Within GGA-PBEsol, TaNbS₅ (#25) (remark: doubtful: it relaxed to a cell whose proportions differ from the given one's by over 8%) is found to have a cell volume (14 atoms) of 374.8 Å³ and a volume per atom of 26.77 Å³.

La₂MgGa₂ (#127) was studied in r²SCAN, where its cell volume (Z = 2) equals 271.6 Å³.

Mg₅ZnO₆ (#123) was studied in MACE-MPA-0 (machine-learned potential), where its unit cell volume (Z = 1) equals 116.9 Å³.

Within r²SCAN, Ca₆Cu₃Ge₅ (#8) is found to have a cell volume V (Z = 2) of 616.3 Å³.